Computed values

Y4Ir3Au in P4/mmm; r2SCAN; unit cell volume: 165.8 Å³; number of atoms in the cell: 8; volume per atom: 20.73 Å³
SnC7 in P-43m; PBEsol; unit cell volume (8 atoms): 63.68 Å³
Lu4SnC2Sb in P-6m2; PET-OMat-S (machine-learned potential); unit cell volume (Z = 1): 165.6 Å³
LaOs2Si2 in I4/mmm; PBEsol; unit cell volume: 175.0 Å³; number of formula units Z: 2
Al6P5As in P3m1; PBEsol; unit cell volume (Z = 1): 250.1 Å³; volume per atom: 20.84 Å³
ThPd2 in I4/mmm; r2SCAN; unit cell volume: 387.5 Å³; number of atoms in the cell: 18
YHfPt2 in P4/mmm; PET-OMAD-S (machine-learned potential); unit cell volume: 77.49 Å³; number of formula units Z: 1
NaAlSe2 in Cc; r2SCAN; unit cell volume (Z = 16): 1590 Å³
Nb2Cu3Ag in R-3m; LDA; unit cell volume (hexagonal axes, Z = 3): 249.8 Å³
MgScIrRh in F-43m; LDA; unit cell volume (Z = 4): 239.1 Å³
K6O2Se in P-31m; r2SCAN; unit cell volume: 288.4 Å³; number of formula units Z: 1
AgGeNO in Pmc21; r2SCAN+D3(BJ)-ATM; unit cell volume: 117.3 Å³; number of formula units Z: 2
Ni7Cu2Be3Si2 in R-3m; r2SCAN; unit cell volume (hexagonal axes, Z = 3): 418.7 Å³; volume per atom: 9.970 Å³
AgCo2Al3 in P4/mmm; PET-OMAD-S (machine-learned potential); unit cell volume: 76.89 Å³; number of formula units Z: 1
Rb2MgBr4 in I4/mmm; r2SCAN+rVV10; unit cell volume (Z = 2): 467.5 Å³
rock-salt NaF in Fm-3m; r2SCAN+rVV10; unit cell volume: 94.20 Å³; number of formula units Z: 4
CaLaNi4As4 in P4/mmm; PBEsol; unit cell volume (10 atoms): 163.6 Å³
MgIn2Se4 in I-42d; PBE+D3(BJ); unit cell volume (28 atoms): 726.9 Å³
L12 TiPd3 in Pm-3m; SevenNet-l3i5 (machine-learned potential); unit cell volume (Z = 1): 60.67 Å³; volume per atom: 15.17 Å³
LiBa2NiN2 in Pmmm; r2SCAN; unit cell volume (6 atoms): 118.0 Å³
Gd3Y2Pt2Pb in Fmm2; r2SCAN; unit cell volume: 1709 Å³; number of formula units Z: 8
chromium difluoride dioxide in P2_1/c; r2SCAN+rVV10; unit cell volume: 244.4 Å³; number of formula units Z: 4; volume per atom: 12.22 Å³
hexagonal GaTe in P63/mmc; r2SCAN+D3(BJ); unit cell volume (8 atoms): 243.8 Å³
dicobalt arsenide in P4/nmm; r2SCAN; unit cell volume: 73.86 Å³; number of atoms in the cell: 6